Computed values

Within PBEsol+D3(BJ), BS (P-3m1) is found to have a conventional cell volume (4 atoms) of 52.10 Å³.
Within r²SCAN, GaYLa2O (P4/mmm) is found to have a conventional cell volume of 118.8 Å³, a number of atoms in the cell of 5 and a volume per atom of 23.76 Å³.
MgBa2SeO6 (Fm-3m) was studied in GGA-PBEsol, where its conventional cell volume (40 atoms) equals 498.9 Å³.
Within r²SCAN, monoclinic W2GdKO8 is found to have a conventional cell volume (Z = 4) of 644.2 Å³.
Within GGA-PBE, Ni3Pd3Ti2 (P6_3/mmc) is found to have a conventional cell volume of 216.3 Å³ and a number of formula units Z of 2.
Pt2Sn2TiSe10 (P3m1) was studied in r2SCAN+rVV10, where its conventional cell volume equals 352.3 Å³, its number of atoms in the cell equals 15 and its volume per atom equals 23.48 Å³.
Mg3CaBa2P4 (P4_2/mcm) was studied in r2SCAN+rVV10, where its conventional cell volume equals 507.8 Å³, its number of atoms in the cell equals 20 and its volume per atom equals 25.39 Å³.
Within HSE, Ti2Mn2Pt2AlGe (P-4m2) is found to have a conventional cell volume (Z = 1) of 109.6 Å³.
Within r2SCAN+U, Fe2CuCa2BaO7 (P4/mmm) is found to have a conventional cell volume (13 atoms) of 161.2 Å³.
Within r²SCAN, NbN (P63mc) is found to have a conventional cell volume (Z = 2) of 52.47 Å³.
In4NiEu (Cmcm) was studied in r²SCAN, where its conventional cell volume equals 544.6 Å³ and its number of atoms in the cell equals 24.
MoTiB3 (Cmcm) was studied in r²SCAN, where its conventional cell volume (20 atoms) equals 184.2 Å³.
Within OFR2, α-AgGaO2 (R-3m) is found to have a conventional cell volume (hexagonal axes, 12 atoms) of 143.1 Å³.
Sn2Al4Ca3 (P-62m) was studied in r2SCAN+rVV10, where its conventional cell volume equals 213.0 Å³ and its number of formula units Z equals 1.
WHfN2 (P4/mmm) was studied in PET-OMat-S (machine-learned potential), where its conventional cell volume (4 atoms) equals 43.80 Å³ and its volume per atom equals 10.95 Å³.
Within r2SCAN+D3(BJ)-ATM, BaCaCuN (Cmcm) is found to have a conventional cell volume (16 atoms) of 368.3 Å³ and a volume per atom of 23.02 Å³.
Within r²SCAN, InGeO (P2_1/m) is found to have a conventional cell volume of 239.8 Å³ and a number of atoms in the cell of 12.
Ir3Al3Ti2 (R-3m) was studied in BEEF-vdW, where its conventional cell volume (hexagonal axes) equals 723.3 Å³ and its number of formula units Z equals 6.
ReNbSi4 (C2/m) was studied in PET-OMat-S (machine-learned potential), where its conventional cell volume (12 atoms) equals 166.9 Å³ and its volume per atom equals 13.91 Å³.
stannite-type SnZnCu2S4 was studied in r²SCAN, where its conventional cell volume equals 317.0 Å³ and its number of atoms in the cell equals 16.
Within BEEF-vdW, Be3HgS3Se (R3m) is found to have a conventional cell volume (hexagonal axes) of 429.8 Å³ and a number of formula units Z of 3.
Sn2Hf5 (C2/m) was studied in r²SCAN, where its conventional cell volume equals 305.2 Å³ and its number of atoms in the cell equals 14.
Within PET-OMat-S (machine-learned potential), AlCuS2 (R3m) is found to have a conventional cell volume (hexagonal axes, Z = 3) of 226.6 Å³.
Within r2SCAN+D3(BJ), AuRbS (Cmcm) is found to have a conventional cell volume (12 atoms) of 347.6 Å³.
Within r²SCAN, Ag5ZrSc4 (P4/mmm) is found to have a conventional cell volume (10 atoms) of 199.4 Å³ and a volume per atom of 19.94 Å³.
In2SeS (P3m1) was studied in PBE+D3(BJ), where its conventional cell volume equals 219.5 Å³, its number of formula units Z equals 2 and its volume per atom equals 27.44 Å³.
ZrSi2C3 (Cm) was studied in MACE-MPA-0 (machine-learned potential), where its conventional cell volume (Z = 2) equals 144.3 Å³.
NbV3O8 (P2/m) was studied in HSE, where its conventional cell volume (12 atoms) equals 125.0 Å³ and its volume per atom equals 10.42 Å³.
Within PET-OMAD-S (machine-learned potential), Zn2Cd2Se3Te (Cm) is found to have a conventional cell volume of 425.1 Å³ and a number of atoms in the cell of 16.
TaCu2LiSe4 (P-42m) was studied in WC, where its conventional cell volume (Z = 1) equals 197.8 Å³.
SiGeO4 (Cmmm) was studied in GGA-PBEsol, where its conventional cell volume (12 atoms) equals 103.0 Å³ and its volume per atom equals 8.579 Å³.
Within GGA-PBE, GaInS2 (I222) is found to have a conventional cell volume of 384.0 Å³ and a number of formula units Z of 4.